VF2 (space group P42/mnm) | r²SCAN+U shifted to the HSE06 gap | direct-transition absorption onset at α = 1 × 10⁴ cm⁻¹ 4.69 eV | calculated E_onset − E_g 1.08 eV | direct-transition absorption onset at α = 10 × 10⁴ cm⁻¹ 5.03 eV | α_dir(589 nm) 0.00 per μm | η_max of an ideal 0.5 μm thick solar cell (direct transitions only) 0.0 %